Simulation summary

formula	symmetry	method	birefringence	refractive index
tetragonal SiS2	I-42d, tetragonal	B3LYP, of the electrons alone, at long wavelengths	0.022	2.106